DFT results

Sr4In5Sn6 [Cmc21] by r²SCAN => occupation n_5s per In atom 1.2, In 5s-band center vs. EF (occupied states) -5.60 eV, occupation n_5p per In atom 2.0, In 5p-band center vs. EF (occupied states) -3.47 eV, occupation n_5s per Sn atom 1.5, Sn 5s-band center vs. EF (occupied states) -7.26 eV
NiPd2Te2 [Ibam] by r²SCAN => occupation n_3d per Ni atom 8.9, Ni 3d-band center vs. EF (occupied states) -2.19 eV, occupation n_4d per Pd atom 9.3, Pd 4d-band center vs. EF (occupied states) -3.18 eV, occupation n_5s per Te atom 1.8, Te 5s-band center vs. EF (occupied states) -12.38 eV